DFT results

Q: What does spin-polarised G₀W₀@r2SCAN (with PBEsol+U's spin-orbit coupling added) give for CrO(OH) (R3m)?
A: The splitting between majority- and minority-spin CBMs in r²SCAN-based G0W0 with spin-orbit interaction is 0.00 eV, the E_g (r²SCAN+G₀W₀+SOC) is 4.31 eV and the onset of unoccupied d states measured from the conduction band bottom (G0W0+SOC, r2SCAN starting point) is 0.00 eV.

Task: estimate the spin-polarised G₀W₀@r2SCAN (with PBEsol+U's spin-orbit coupling added) result for Sr2MnHfO6 (I4/m).
Answer: splitting between majority- and minority-spin CBMs in r²SCAN-based G0W0 with spin-orbit interaction 0.00 eV, E_g (r²SCAN+G₀W₀+SOC) 3.71 eV and onset of unoccupied d states measured from the conduction band bottom (G0W0+SOC, r2SCAN starting point) 0.00 eV